Simulation summary

Crystal; Symmetry; Theory; Volume of the conventional unit cell [Å³]; Number of formula units Z
Mn2Mo3TiB4; No. 38; DFT-r2SCAN; 213.0; 2